First-principles data

| compound | symmetry | case | functional | remark | net moment [μB/atom] |
|---|---|---|---|---|---|
| TlCoTe2 | P-3m1 | - | DFT (r2SCAN) | the magnetic order is undecided | 0.0 |
| Ge1 Mn2 O6 W1 | P2_1/c | - | r²SCAN+U | - | 0.8 |
| Ba1 H2 Ni3 O10 V2 | R-3m | - | r²SCAN+U | - | 0.0 |
| Al1 Co3 Pb2 | I4/mmm | - | DFT (r2SCAN) | - | 0.4 |
| Pd3 V13 | Amm2 | - | DFT (r2SCAN) | - | 0.0 |
| Cr1 O6 Sc3 | R-3 | - | vdW-DF-cx | - | 0.3 |
| Fe1 O4 Zr1 | Pc | - | r²SCAN+U | - | 0.0 |
| Fe5Co4Al | P4mm | - | DFT (r2SCAN) | the magnetic order is undecided | 0.0 |
| Ca1 Cu1 O6 Ru1 Sr1 | R3 | - | DFT-PBEsol | - | 0.1 |
| Al1 Cu1 Mg2 S4 | Pmn2_1 | - | DFT (r2SCAN) | - | 0.0 |
| Ba2BiCoO6 | I4/mmm | - | DFT (r2SCAN) | the magnetic order is undecided | 0.0 |
| F1 Mn1 O1 | C2 | - | r²SCAN+U | - | 1.3 |
| CsCuAlF6 | C2 | on the lattice of CsAgAlF6 | PBEsol+D3 | - | 0.1 |
| 12R-Cs2NaFeF6 | - | - | r²SCAN+U | - | 0.0 |
| Bi4 Co2 Cu2 Hf3 | P-4m2 | - | DFT (r2SCAN) | - | 0.0 |
| Mn1 Nb1 Te5 | P2_1/m | - | r²SCAN+rVV10 | - | 0.6 |
| Al3 Sb3 Y10 | P-62m | - | DFT (r2SCAN) | - | 0.1 |
| Cr1 Mg1 N8 Sc3 Zr3 | R-3m | - | DFT (r2SCAN) | the magnetic order is undecided | 0.0 |
| In5 Mg1 Sc4 | P4/mmm | - | DFT (r2SCAN) | - | 0.0 |
| Co1 Fe5 Ge1 Mn1 | P2/m | P2/m-ordered, unlike-pair fraction 32% | hybrid DFT (HSE06) | - | 2.3 |
| K1 Mn3 O6 | C2/c | - | r²SCAN+U | the magnetic order is undecided | 1.0 |
| Mo2 Ni1 Ru1 | I4/mmm | - | DFT (r2SCAN) | - | 0.0 |
| Cu3 F3 O4 P1 | R3 | - | r²SCAN+U | - | 0.0 |
| Cd1 Na2 Sn1 Te4 | I-42m | - | HSE06+D3 | - | 0.0 |
| Ag2 As1 Ni2 O6 | C2/m | - | r²SCAN+U | - | 0.3 |
| O3 Ta1 Tl1 | P2_1/c | - | DFT (r2SCAN) | - | 0.0 |
| Co1 Ti1 | Pm-3m | - | DFT (r2SCAN) | - | 0.4 |
| MgFeF4 | Cmmm | - | r²SCAN+U | - | 0.0 |
| vacancy-ordered double perovskite K2RuBr6 | - | - | PBEsol+SOC | - | 0.2 |
| Pb1 S2 | R-3m | - | r²SCAN+rVV10 | - | 0.0 |
| NiPd3Co4 | C222 | - | DFT (LDA) | - | 1.1 |
| Cr2 Fe1 Na1 O8 | C2/m | - | r²SCAN+U | - | 0.0 |